AlIr3La2Si4 (space group P-4m2, #115) / DFT-r2SCAN / N(EF): 0.55 per eV per atom